Calculated properties

- Y3Co2B2N3 (I4/mmm): DFT (r2SCAN) field gradient Vzz (Co) 3.64 ×10²¹ V/m², field gradient's asymmetry (Co) 0.00, quadrupole coupling size (Co) 37.0 MHz, highest NQR line (Co) 7.93 MHz, field gradient Vzz (B) -0.75 ×10²¹ V/m², field gradient's asymmetry (B) 0.00